Calculated properties

- BaMo2O5(SeO3)2 [Cmc21], at 300 K: r²SCAN median phonon group velocity (heat-carrying modes) 1.9 km s⁻¹
- carlfriesite (CaTe3O8), 600 K: r²SCAN median group velocity of heat-carrying phonons along the direction of highest thermal conductivity 2.2 km s⁻¹, median lifetime of heat-carrying phonons along the direction of highest thermal conductivity 4.6 ps
- SnSeS [P63mc], 600 K: r2SCAN+rVV10 median group velocity of heat-carrying phonons along the direction of highest thermal conductivity 2.2 km s⁻¹, median lifetime of heat-carrying phonons along the direction of highest thermal conductivity 5.5 ps
- Sr2ScAlO5 [Cmc21], 300 K: r²SCAN median vg (heat carriers, lowest-κ direction) 2.8 km s⁻¹, median relaxation time τ of the heat carriers in the most thermally resistive direction 13 ps
- indium(II) sulfide [C2/m], 600 K: r2SCAN+rVV10 median vg (heat carriers, lowest-κ direction) 1.1 km s⁻¹, median relaxation time τ of the heat carriers in the most thermally resistive direction 7.1 ps
- CdAs2O6 [P-31m], at 300 K: r²SCAN median group velocity of heat-carrying phonons along the direction of highest thermal conductivity 2.5 km s⁻¹, median lifetime of heat-carrying phonons along the direction of highest thermal conductivity 8.0 ps
- B19 MoRh [Pmma], at 600 K: r²SCAN median vg (heat carriers, lowest-κ direction) 1.6 km s⁻¹, median relaxation time τ of the heat carriers in the most thermally resistive direction 5.8 ps
- Ca2ZnAs2 [Cmc21], 300 K: r²SCAN median group velocity of heat-carrying phonons along the direction of highest thermal conductivity 2.1 km s⁻¹, median lifetime of heat-carrying phonons along the direction of highest thermal conductivity 7.6 ps